Computed values

- Y6Bi17TcO36 in P1: DFT (r2SCAN) cell volume 1035 Å³, number of atoms in the cell 60
- CuMg2Ba in Cmcm: DFT (r2SCAN) volume of the conventional unit cell (Z = 4) 444.5 Å³
- red bronze Mo3KO9 in C2/m: revPBE unit-cell volume (Z = 4) 826.8 Å³
- AlAuS2 in R-3m: WC conventional cell volume (hexagonal axes, Z = 3) 231.1 Å³